Calculated properties

| formula | symmetry | functional | computed bandgap energy [eV] |
|---|---|---|---|
| RuNbO5 | P-1 | HSE06+D3 | 1.82 |